Calculated properties

Within r2SCAN, Zn₃Se₂S (space group No. 9) (remark: signs depend on the cell's orientation) is found to have an ionic Pockels coefficient r33 of 0.36 pm/V, an ionic Pockels coefficient r11 of -0.26 pm/V, an ionic Pockels coefficient r62 of 0.25 pm/V, an ionic Pockels coefficient r21 of 0.25 pm/V, an ionic Pockels coefficient r42 of -0.19 pm/V and an ionic Pockels coefficient r51 of -0.18 pm/V. Within PBEsol, GaAl₇N₈ (space group No. 65) (-1% equibiaxial strain in (001)) is found to have a minimum optical phonon frequency ω_min at the Γ point (imaginary modes negative) of 181.2 cm⁻¹, an orientation-averaged phonon thermal conductivity at room temperature of 37.95 W/(m·K) and a mean phonon thermal conductivity κph at room temperature, excluding phonon-isotope scattering of 38.15 W/(m·K). Within r2SCAN, Mg₃ZnSi₂O₈ (space group No. 8) (uniaxial strain ε = +2% along [001]) is found to have a minimum optical phonon frequency ω_min at the Γ point (imaginary modes negative) of 80.97 cm⁻¹. Sc₄CoCu₂Zn (space group No. 166) was studied in r2SCAN, where its g(EF) equals 0.63 per eV per atom. amorphous SiO₂/predominantly crystalline HfO₂ with an oxide layer of 50% cerium and 50% lithium was studied in r2SCAN (remark: a learned potential made the glass), where its Vth change equals -0.729 V, its additional thickness equals 1.935 Å and its energy per cation relative to the crystalline oxide equals -0.065 eV. Within r2SCAN, an Y(Pd)× center (3-fold site) in Y₂Pd₆P₃ (space group No. 157) (supercell size: 33 atoms) is found to have an electronic density of states near the Fermi level (within about 0.4 eV) of 0.417 states/eV per atom. La5Ni2 (space group C2/c) was studied in r2SCAN, where its atomic volume equals 29.2 Å^3/atom. Within r2SCAN, Pr₅GeSi₂ (space group No. 140) is found to have a formation energy per atom of -0.71 eV/atom. VW (space group P4/nmm) was studied in r2SCAN, where its reflectivity at 450 nm equals 55 %, its reflectivity at 550 nm equals 55 %, its reflectivity at 633 nm equals 58 % and its reflectivity at 650 nm equals 58 %. A Sr(Hf) center in m-HfO₂ was studied in r2SCAN (remark: the host may rearrange around Sr_Hf(+1); the host may rearrange around Sr_Hf(0)), where its (0/+) level relative to the valence band maximum equals -0.08 eV. AgAu₄Ge (space group No. 38) was studied in r2SCAN, where its L* value equals 88, its CIE 1976 a* coordinate equals -1, its b* value equals 9 and its CIELAB chroma equals 9. Within r2SCAN, the (100) surface of BiPaHfO6 (space group C2/m) is found to have a surface ionization potential of 6.55 eV. Within r²SCAN+rVV10, Be6As2Se3 (space group I-4m2) is found to have an atomic volume of 15.9 Å^3/atom. Within r²SCAN+SOC, Sn₂TeS₆ (space group No. 162) (remark: The undoped crystal's own electrons and holes change the coefficient by 10 μV/K or more up to 10¹⁸ per cm³ at 900 K, and the second set's often at heavier doping and lower temperature too. Those values hang on the gap, and on giving electrons and holes the same relaxation time. r2SCAN usually makes a gap too narrow. HSE06 gives these bands a gap of 1.36 eV) is found to have a σ/τ (undoped, 600 K) of 0.00079 ×10¹⁸ per Ω m s and a σ/τ (undoped, 900 K) of 0.034 ×10¹⁸ per Ω m s. A (010)-oriented surface of La₂Mo₂O₇ (space group No. 58) (O termination above La, O and MoO) was studied in r2SCAN, where its surface energy σ equals 0.98 J m⁻². Ba3NiSb2O9 (space group P63mc) was studied in r²SCAN+U, where its formation energy per atom equals -2.34 eV/atom. Within HSE06, ZrTeSe (space group No. 156) is found to have an atomic volume of 30.6 Å^3/atom. BaSc₂As₂O (space group No. 123) was studied in r2SCAN, where its absolute value of eQV_zz/h at the scandium nucleus equals 21.4 MHz, its highest pure quadrupole resonance frequency of scandium equals 4.31 MHz, its As-site Vzz equals 2.37 ×10²¹ V/m², its As quadrupolar asymmetry parameter ηQ equals 0.00, its absolute value of eQV_zz/h at the arsenic nucleus equals 17.8 MHz and its highest pure quadrupole resonance frequency of arsenic equals 8.90 MHz. La on Sr's site in SrCu2O2 (space group I41/amd) (in the growth that favours it most) was studied in r²SCAN with HSE06 band edges, where its formation energy (charge +1, Fermi level at VBM) equals -0.35 eV and its formation energy (charge -1, Fermi level at VBM) equals 5.73 eV. Within PBEsol+DMFT, a Cs(Ba) center (site 1 of 2) in four-layer hexagonal BaRuO₃ (1 out of 8) (remark: doubtful: the run may have ended in a false, metastable or unconverged electronic or spin state) is found to have a largest long-lived d-shell local moment in the paramagnetic state of 1.057 Bohr magnetons and an instantaneous d-shell moment (maximum over sites) of 1.879 Bohr magnetons. NbRhPtCu (space group I-4m2) was studied in r2SCAN, where its Nb-site Vzz equals -2.25 ×10²¹ V/m², its Nb quadrupolar asymmetry parameter ηQ equals 0.00, its absolute value of eQV_zz/h at the niobium nucleus equals 17.4 MHz, its highest pure quadrupole resonance frequency of niobium equals 2.90 MHz and its Rh quadrupolar asymmetry parameter ηQ equals 0.00. amorphous Ti₀.₈Zr₀.₂O₂ in contact with Si₃Ge was studied in r²SCAN with hybrid band edges (remark: a learned potential made the glass; this method failed its lab check), where its valence band offset (barrier for holes from Si₃Ge into Ti₀.₈Zr₀.₂O₂) equals 3.592 eV. Within HSE06, SrAg3Pd4O12 (space group Im-3) is found to have a magnitude of the largest Pd magnetic moment within atomic spheres of 0.47 Bohr magnetons and a magnitude of the largest Ag magnetic moment within atomic spheres of 0.12 Bohr magnetons. A Ho antisite on the Na site in HoNaRb<sub>2</sub>F<sub>6</sub> (space group I4/m, no. 87) was studied in r²SCAN with HSE06 band edges (remark: further charges may be stable), where its emission linewidth at room temperature for hole capture by the +1 charge state equals 0.81 eV. Within r²SCAN+rVV10, amorphous Al59Hf41 oxide (remark: a learned potential made the glass) is found to have a density d of 6.31 g/cm^3. Zr₆Al₂P (space group No. 189) was studied in LAK, where its electronic density of states near the Fermi level (within about 0.4 eV) equals 0.810 states/eV per atom. Within r2SCAN, MgPt(BO₃)₂ (space group No. 148) is found to have an incompressibility of 165 GPa. Within PET-OMAD-S+D3(BJ) (machine-learned potential), HfNb2WO10 (space group P4) (at 10 GPa) is found to have an atomic volume of 11.6 Å^3/atom. Ca₅ZnO₆ (space group No. 12) was studied in r2SCAN, where its E_hull equals 58 meV per atom, its cohesive energy equals 5.31 eV/atom and its ρ_calc equals 3.83 g/cm^3. Within r2SCAN, Cu₂GeS₃ (space group No. 44) (uniaxial strain ε = -1.2% along [001]) is found to have a minimum optical phonon frequency ω_min at the Γ point (imaginary modes negative) of 68.12 cm⁻¹. Within r2SCAN, MgIr₂Al (space group No. 225) is found to have an avg. Bader charge (Mg) of 1.63 e, an avg. Bader charge (Ir) of -1.91 e and an avg. Bader charge (Al) of 2.20 e. Within r²SCAN+rVV10, cubic Rh₂P (110)/orthorhombic BaTiO₃ (010) (remark: this method failed a lab check: work of separation) is found to have a work of separation (WoS) of 1.21 J m⁻².